DFT results

Within r2SCAN+U, the (010) surface of SrCo(AsO4)(OH) (space group P212121) (ending in O over H and 2 O) is found to have a local magnetic moment of the topmost Co atoms of 2.51 μ_B.

Within MACE-MPA-0 (machine-learned potential), zinc(II) oxide is found to have a frequency of the lowest Γ-point optical mode (negative values denote imaginary frequencies) of 92.88 cm-1.

Within HSE, Ni3Rh3Se8 (space group R-3m) is found to have a max abs(m) in Ni atomic spheres of 1.25 μ_B.

Electrons in the conduction band of C6H4BaN2O5 (space group P-1) was studied in r2SCAN with spin–orbit coupling (remark: The electrons are so heavy that they may hop rather than move in bands, which the calculation assumes), where its S at carrier concentration 1e+18 cm⁻³ and T = 900 K equals -793 uV/K, its S at carrier concentration 1e+19 cm⁻³ and T = 900 K equals -594 uV/K, its S at carrier concentration 1e+20 cm⁻³ and T = 900 K equals -396 uV/K and its S at carrier concentration 1e+21 cm⁻³ and T = 900 K equals -195 uV/K.

P_Ge in AgGeSiP3 (space group Cm) (under the most favorable growth conditions for the defect) was studied in r2SCAN with HSE06 band edges, where its formation energy (charge +1, Fermi level at VBM) equals 1.29 eV, its formation energy (charge 0, Fermi level at VBM) equals 1.22 eV, its formation energy (charge -1, Fermi level at VBM) equals 1.34 eV, its formation energy (charge -2, Fermi level at VBM) equals 2.14 eV and its formation energy (charge -3, Fermi level at VBM) equals 2.92 eV.

Within HSE, amorphous MgO/Al2O3-doped SiO2 (13.7 mol% MgO and 5.3 mol% Al2O3) (remark: a learned potential made the glass) is found to have a theoretical E_g (with band tails) of 5.822 eV.

Within GGA-PBEsol, La3NiAg2 (space group P4/mmm) is found to have a frequency of the lowest Γ-point optical mode (negative values denote imaginary frequencies) of 29.20 cm-1.

The (001) surface of Y4TaN5 (space group I4/m) was studied in r²SCAN, where its work function equals 1.97 eV.

Within r2SCAN+rVV10 with HSE06 band edges, Ba on the Th site in barium thorium bromide BaThBr6 (space group Pmma) (in the growth limit that most favours this defect) (remark: further charges may be stable) is found to have a defect formation energy E^f for a mid-gap Fermi level of 0.79 eV.

Ce5AcN6 (space group C2/m) was studied in r²SCAN, where its PDOS(E_F) of cerium 5d orbitals per eV per atom of Ce equals 0.27, its PDOS(E_F) of cerium 4f orbitals per eV per atom of Ce equals 1.75, its PDOS(E_F) of actinium 6d orbitals per eV per atom of Ac equals 0.34, its PDOS(E_F) of actinium 5f orbitals per eV per atom of Ac equals 0.067 and its PDOS(E_F) of nitrogen 2p orbitals per eV per atom of N equals 0.029.

Within HSE06 with spin–orbit coupling, electrons in the conduction band of WMo2S6 (space group P3m1) is found to have a S at carrier concentration 1e+18 cm⁻³ and T = 300 K of -560 uV/K, a S at carrier concentration 1e+19 cm⁻³ and T = 300 K of -362 uV/K, a S at carrier concentration 1e+20 cm⁻³ and T = 300 K of -174 uV/K and a S at carrier concentration 1e+21 cm⁻³ and T = 300 K of -64 uV/K.

Hole carriers in orthorhombic zinc monoantimonide (space group Pbca) was studied in r2SCAN with spin–orbit coupling (remark: The undoped crystal's own electrons and holes change the coefficient by 10 μV/K or more up to 10¹⁹ per cm³ at 600 K and up to 10¹⁹ at 900 K, and the second set's often at heavier doping and lower temperature too. Those values, of which some even have their sign reversed, hang on the gap, and on giving electrons and holes the same relaxation time. r2SCAN usually makes a gap too narrow. HSE06 gives these bands a gap of 0.57 eV), where its maximum PF/τ at 300 K equals 4.3 ×10¹⁰ W/(m K² s), its maximum PF/τ at 600 K equals 11 ×10¹⁰ W/(m K² s) and its maximum PF/τ at 900 K equals 21 ×10¹⁰ W/(m K² s).